| Formula | Space group | System | Method | Remark | Result | measured |
|---|---|---|---|---|---|---|
| lithium titanium pyrophosphate | P2_1, no. 4 | - | r2SCAN+U | - | spin splitting between the valence band edges 2.55 eV; absolute difference between majority- and minority-spin CBM energies 0.65 eV | - |
| Sr2Ti2O5 | Imma | (110) surface, ending in TiO over SrO, TiO2, SrO and TiO | r2SCAN meta-GGA | - | work function 2.78 eV | - |
| SrGa2O4 | P21/c | - | r2SCAN shifted to the HSE06 gap | - | refractive index extrapolated to infinite wavelength 1.74; ion-clamped dielectric constant 3.02; refractive index at 589 nm 1.76; Δn (long-wavelength limit) 0.031; refractive-index anisotropy at 589 nm 0.032; Abbe number Vd 43 | - |
| nickel(001)/lanthanum aluminate (10−10) interface | - | - | r2SCAN+rVV10 | - | interface spacing 1.49 Å | - |
| stannite-type Cu2HgSiTe4 | - | - | r2SCAN meta-GGA | - | volumetric mass density 6.43 g/cm3; formation energy with respect to competing phases 0 meV/atom; atomization energy per atom 2.90 eV per atom | density = 6.5416 g/cm³ (tetragonal, calculated from X-ray cell) |
| Y3Ga4Al4 | Immm, no. 71 | - | r2SCAN meta-GGA | - | absorptive part of the interband relative permittivity at 3 eV 19; absorptive part of the interband relative permittivity at 5 eV 6.9 | - |
| Mn2Sn3O8 | C2/m, no. 12 | - | HSE06 hybrid DFT | - | theoretical bandgap energy 2.32 eV | - |
| Fm-3m Ag(110) on I-42m Ag2BaGeS4(110), fit 2 | - | - | r2SCAN+rVV10 | this method failed a lab check: work of separation | interface separation energy 1.24 J/m² | - |
| Hf2TiC2 | C2/m, no. 12 | - | r2SCAN meta-GGA | - | second-order elastic constant C11 372 GPa; second-order elastic constant C12 82.8 GPa; second-order elastic constant C13 99.4 GPa; second-order elastic constant C22 419 GPa; second-order elastic constant C23 91.1 GPa; second-order elastic constant C33 349 GPa | - |
| LiAgO2 | P4_2/mmc, no. 131 | - | r2SCAN meta-GGA | - | ⟨V_Bader⟩(Li) 2.9 Å^3; ⟨V_Bader⟩(Ag) 15.2 Å^3; ⟨V_Bader⟩(O) 14.0 Å^3 | - |
| TiGe2 | Cmcm | - | DFT (PBEsol) | - | magnetization M 0.00 Bohr magnetons per atom | - |
| barium yttrium tantalate | C2/m, no. 12 | - | r2SCAN meta-GGA | - | effective mass of electrons along the crystallographic b axis 0.58 m₀; electron effective mass along the c axis 0.61 m₀; effective mass of electrons normal to the (100) plane 1.2 m₀ | - |
| ScRu3B4 | Cmcm, no. 63 | - | r2SCAN meta-GGA | - | absorptive part of the interband relative permittivity at 0.5 eV 5.3; absorptive part of the interband relative permittivity at 0.75 eV 4.3; absorptive part of the interband relative permittivity at 1 eV 12; absorptive part of the interband relative permittivity at 1.25 eV 14; absorptive part of the interband relative permittivity at 1.5 eV 17; absorptive part of the interband relative permittivity at 2 eV 23 | - |
| trigonal barium antimonate (10-11) covered by monoclinic niobium pentoxide (100) | - | - | r2SCAN+rVV10 with HSE06 band edges | - | valence-band offset (film minus the substrate) 0.358 eV; conduction-band offset (film minus the substrate) -0.401 eV | - |
| SrCa4O5 | C2/m, no. 12 | - | r2SCAN0 | - | mean atomic volume 14.3 Å^3/atom | - |
| LiTaN2 | R-3m, no. 166 | - | r2SCAN meta-GGA | - | volumetric mass density 8.607 g/cm3; average nearest-neighbor distance 2.142 Å; a 3.085 Å; cell parameter along the c axis 15.16 Å; average Li-site bond length (6 nearest neighbors) 2.279 Å | - |
| Ta2Ir2SnSi | Pm | - | r2SCAN meta-GGA | - | shortest Ta–Ir bond length 2.51 Å; shortest Ir–Si bond length 2.53 Å; shortest Ir–Sn bond length 2.63 Å | - |
| melt-quenched amorphous Si33.33O66.67 | - | zinc atom occupying a silicon site (Zn_Si), site-to-site average | HSE06 hybrid DFT | this method missed its lab check; a learned potential made the glass; HSE06 spreads holes too much in silica | vertical level position in the gap measured from EV, charge change -1 to 0 1.11 eV; vertical (Franck–Condon) -1 → 0 transition level below the CBM 6.39 eV; vertical level position in the gap measured from EV, charge change -1 to -2 5.98 eV; vertical (Franck–Condon) -1 → -2 transition level below the CBM 1.51 eV; vertical level position in the gap measured from EV, charge change -2 to -1 2.77 eV; vertical (Franck–Condon) -2 → -1 transition level below the CBM 4.72 eV | - |
| CrTa2Se6 | C2/m, no. 12 | - | r2SCAN+rVV10 | - | mean atomic volume 22.7 Å^3/atom | - |
| Cu6TaO8 | I422, no. 97 | (110) surface | r2SCAN meta-GGA | - | specific surface energy 0.74 J/m² | - |
| LiTi2N3 | Immm, no. 71 | - | r2SCAN, harmonic | - | r2SCAN-calculated lowest optical vibrational frequency at Γ (minus sign for imaginary modes) 136 cm⁻¹; highest Γ-point phonon frequency without LO-TO splitting (r2SCAN) 691 cm⁻¹; lowest cell-doubling phonon frequency (r2SCAN, negative if imaginary) 63 cm⁻¹; frequency of the most unstable phonon mode from r2SCAN (negative, or 0 if all modes are stable) 0 cm⁻¹; ω_max (r2SCAN) 751 cm⁻¹; avg. phonon freq. (DFT, r2SCAN) 410 cm⁻¹ | - |
| M-type terbium tantalate | - | zirconium atom occupying a terbium lattice site (Zr_Tb), under the most favorable growth conditions for the defect | r2SCAN with HSE06 band edges | - | formation energy (EF = Eg/2) -0.98 eV | - |
| zirconium ditelluride | R-3m, no. 166 | nanosheet, 4-layer slab | rVV10 | - | cleaving energy 0.40 J/m² | - |
| Ni6Pd2Sn3Sb | Pmm2, no. 25 | +1% [001] uniaxial strain | HSE06 hybrid DFT | - | average DOS within approximately ±0.4 eV of the Fermi level 0.436 states/eV per atom; strain energy Es 0.726 meV/atom; tension-positive uniaxial stress 1.278 GPa | - |
| DyVB4 | Pbam | - | r2SCAN meta-GGA | - | unscreened plasma energy of the conduction electrons 1.92 eV; minimum unscreened plasma energy over polarizations 1.49 eV; lowest bulk plasmon energy 20.13 eV; absorptance averaged over the solar spectrum in the opaque limit 50 %; T_lum (film thickness 10 nm) 26 %; width of the energy range where the principal components of Re ε differ in sign 0.00 eV | - |
| ThCr2Si2-type NpCo2Si2 | - | - | r2SCAN meta-GGA | - | E_hull 0.0 meV/atom; atomization energy per atom 5.23 eV per atom; volumetric mass density 9.27 g/cm3; formation energy with SOC -0.602 eV per atom | - |
| CoTiMoS6 | Pm, no. 6 | - | r2SCAN+rVV10 | - | ΔHf -0.95 eV per atom | - |
| Cs2CoReO6 | P1 | - | r2SCAN+U | - | volumetric mass density 4.69 g/cm3; formation energy with respect to competing phases 107 meV/atom | - |
| Rb5NpO5 | C2/m, no. 12 | - | HSE06 hybrid DFT | - | theoretical minimum direct energy gap 0.14 eV | - |
| K3MgBr5 | I4/mcm | - | r2SCAN+rVV10 | - | theoretical minimum direct energy gap 4.42 eV | - |
| UHg2 | P6/mmm | - | r2SCAN meta-GGA | - | volumetric mass density 14.8 g/cm3 | density = 15.29 g/cm³ (hexagonal) |
| AgZnAsS4 | I-4, no. 82 | - | mBJ | - | theoretical bandgap energy 2.07 eV | - |